{"compound": "triclinic CaSn2O5(001) surface", "space_group": "P-1, #2", "system": "terminated by half a layer of Sn over O", "method": "r²SCAN", "filled surface states above valence top [eV]": 1.22, "tensile surface stress averaged over directions [N/m]": -1.5}